DFT results

According to PET-OMAD-S (machine-learned potential), scheelite-type BaWO$_{4}$ (space group I4$_{1}$/a, tetragonal) has a unit cell volume (Z = 4) of 396.9 Å³.